Task: estimate the GGA-PBEsol result for In2GaAs3 in Cmc2_1, No. 36.
Answer: conventional cell volume (Z = 4) 630.4 Å³ and volume per atom 26.26 Å³

Task: estimate the PET-OMAD-S (machine-learned potential) result for PtAu2 in P-3m1, No. 164.
Answer: unit cell volume 48.66 Å³ and number of formula units Z 1

Q: What does GGA-PBE give for Ba2IrB in P2_1/c, No. 14?
A: The cell volume V (Z = 4) is 487.8 Å³.

Q: What does r²SCAN give for BaIr2O5 in Cmcm?
A: The unit cell volume is 853.8 Å³ and the number of formula units Z is 8.

Task: estimate the r2SCAN+rVV10 result for AuS3O9F3 in P2_1/c, No. 14.
Answer: conventional cell volume 908.8 Å³ and number of formula units Z 4

Q: What does PET-OMat-S+D3(BJ) (machine-learned potential) give for elpasolite Cs2NaUCl6?
A: The volume of the conventional unit cell is 1296 Å³ and the number of atoms in the cell is 40.

Q: What does r²SCAN give for LiPHF5 in P1, No. 1?
A: The volume of the unit cell (8 atoms) is 86.72 Å³ and the volume per atom is 10.84 Å³.

Q: What does SevenNet-0 (machine-learned potential) give for MnFe2Ge in R-3m, No. 166?
A: The cell volume V (hexagonal axes) is 139.1 Å³ and the number of atoms in the cell is 12.

Q: What does PBE+D3(BJ) give for MoTe4Br in P-1?
A: The unit cell volume is 346.1 Å³, the number of formula units Z is 2 and the volume per atom is 28.84 Å³.

Q: What does r2SCAN+rVV10+SOC give for AsSb3Se3Te3 in Pm?
A: The unit cell volume is 293.8 Å³ and the number of formula units Z is 1.

Q: What does HSE give for PbGe in Cm, No. 8?
A: The unit cell volume is 475.1 Å³, the number of atoms in the cell is 16 and the volume per atom is 29.69 Å³.

Task: estimate the HSE result for Ag2LaSbTe3S in Pm, No. 6.
Answer: unit cell volume 232.3 Å³ and number of formula units Z 1

Q: What does HSE give for Ag2CdSnS4 in Pm, No. 6?
A: The volume of the conventional unit cell is 203.3 Å³, the number of formula units Z is 1 and the volume per atom is 25.42 Å³.

Task: estimate the GGA-PBEsol result for SrTiNiAs2 in I-4m2.
Answer: unit-cell volume 195.4 Å³ and number of atoms in the cell 10

Task: estimate the r2SCAN+rVV10 result for ThTe2 (thorium ditelluride) in Immm, No. 71.
Answer: cell volume 384.1 Å³ and number of atoms in the cell 12

Q: What does PET-MAD-S 1.6 (machine-learned potential) give for Sc2O3 in R-3c?
A: The conventional cell volume (hexagonal axes) is 349.8 Å³ and the number of atoms in the cell is 30.

Q: What does LDA give for YGaO3 in R-3c, No. 167?
A: The volume of the unit cell (hexagonal axes, 30 atoms) is 320.4 Å³.

Task: estimate the GFN1-xTB (tight binding) result for BAs in P-6m2.
Answer: cell volume V (4 atoms) 69.33 Å³

Q: What does r2SCAN+rVV10 give for Cu2MgO4 in P-1, No. 2?
A: The unit-cell volume is 75.25 Å³ and the number of formula units Z is 1.

Task: estimate the r²SCAN result for Sc4Ni2In3Si in P2/m, No. 10.
Answer: unit cell volume 753.2 Å³, number of formula units Z 4 and volume per atom 18.83 Å³

Task: estimate the GGA-PBEsol result for HfTa3Si2C6 in P3m1, No. 156.
Answer: volume of the unit cell 156.2 Å³ and number of formula units Z 1

Q: What does GGA-PBEsol give for HfZrVN3 in P-6m2, No. 187?
A: The unit cell volume is 126.4 Å³, the number of atoms in the cell is 12 and the volume per atom is 10.54 Å³.

Task: estimate the WC result for TlHBr in Immm, No. 71.
Answer: volume of the conventional unit cell 395.6 Å³ and number of formula units Z 4

Task: estimate the GGA-PBEsol result for PdAl in Pmmn, No. 59.
Answer: unit-cell volume 58.38 Å³ and number of formula units Z 2

Task: estimate the PBEsol+D3 result for Hg3SeTe2 in P3m1.
Answer: unit-cell volume (Z = 1) 191.4 Å³

Task: estimate the r2SCAN+U result for CuBeF4 in C2/c, No. 15.
Answer: cell volume (Z = 4) 266.4 Å³

Task: estimate the GGA-PBE result for MgIrP2 in R3m, No. 160.
Answer: unit cell volume (hexagonal axes, 12 atoms) 252.0 Å³

Q: What does HSE06+D3 give for InGeTe3 in R-3, No. 148?
A: The unit cell volume (hexagonal axes) is 884.4 Å³, the number of atoms in the cell is 30 and the volume per atom is 29.48 Å³.

Task: estimate the r²SCAN result for TiIrZn in Cmcm, No. 63.
Answer: volume of the unit cell (12 atoms) 181.0 Å³

Task: estimate the r²SCAN result for Eu2NH2 in P-3m1, No. 164.
Answer: unit cell volume 74.35 Å³ and number of formula units Z 1

Q: What does r²SCAN give for Nb2VC2 in C2/m?
A: The cell volume (Z = 4) is 244.2 Å³.

Q: What does PET-OMat-S (machine-learned potential) give for Li9MgCo2O3 in P-3m1, No. 164?
A: The unit cell volume (Z = 1) is 190.1 Å³ and the volume per atom is 12.67 Å³.